TaNb4N5 [P-6m2]; DFT-PBEsol; unit cell volume: 106.5 Å³; number of atoms in the cell: 10
monoclinic MoRhPt$_3$ [Cm, #8]; DFT-r2SCAN; unit cell volume (Z = 4): 299.4 Å³